Ta3Zn2GaC (Fd-3m, cubic)
functional: r2SCAN, intrinsic part, bands filled at 300 K
intrinsic spin Hall conductivity calculated with r²SCAN: -1502 ħ/e S/cm
r2SCAN spin Hall conductivity with spin polarization parallel to the spin current: 0 ħ/e S/cm